Compound	Symmetry	Theory	Magnetic moment [μB per atom]
Ce3AmZr4O14	R-3m	r2SCAN+U	0.4
MnSb<sub>3</sub>	Im-3, cubic	r2SCAN meta-GGA	0.0
TaCuSi	Pnma, orthorhombic	r2SCAN meta-GGA	0.0
YNiCu	Pmma, orthorhombic	r2SCAN meta-GGA	0.0